Calculated properties

r²SCAN predicts that rhombohedral SnFe$_{3}$Ge [R-3m] (magnetic moments in a 120° arrangement) (remark: doubtful) has an energy relative to the FM-initialized state of 316.7 meV per Fe atom.